DFT results

Al₅Ag₂Ti in I4/mmm / r²SCAN / unit cell volume 255.9 Å³ / number of atoms in the cell 16 / volume per atom 15.99 Å³
Tl3AlF6 in C2/m / PBE0 / unit cell volume (Z = 2) 360.2 Å³ / volume per atom 18.01 Å³
FeNbAs in P6̄2m / r²SCAN (remark: not the ground state; doubtful: it relaxed to a cell whose proportions differ from the given one's by over 8%) / unit cell volume 130.9 Å³ / number of atoms in the cell 9
MoReS₃Te in P3m1 / LDA / unit cell volume 108.9 Å³ / number of formula units Z 1